Simulation summary

crystal & symmetry & functional & result \\
\hline
Sc$_{6}$Bi$_{5}$Te & C2/m & r2SCAN+rVV10 & Sc 3d partial density of states at the Fermi level per eV per Sc atom 0.42; Bi 6s partial density of states at the Fermi level per eV per Bi atom 0.001; Bi 6p partial density of states at the Fermi level per eV per Bi atom 0.064; Te 5s partial density of states at the Fermi level per eV per Te atom 0.001; Te 5p partial density of states at the Fermi level per eV per Te atom 0.042 \\
Y2VIr4Si3 & P-4m2 & r²SCAN & Y 4d partial density of states at the Fermi level per eV per Y atom 0.67; V 3d partial density of states at the Fermi level per eV per V atom 1.18; Ir 5d partial density of states at the Fermi level per eV per Ir atom 0.30; Si 3p partial density of states at the Fermi level per eV per Si atom 0.30 \\
SrAu$_{4}$ & C2/m & r²SCAN & Sr 4d partial density of states at the Fermi level per eV per Sr atom 0.38; Au 5d partial density of states at the Fermi level per eV per Au atom 0.072 \\
NdMgGa & P$\bar{6}$2m & r²SCAN & Nd 5d partial density of states at the Fermi level per eV per Nd atom 0.21; Ga 4s partial density of states at the Fermi level per eV per Ga atom 0.002; Ga 4p partial density of states at the Fermi level per eV per Ga atom 0.087 \\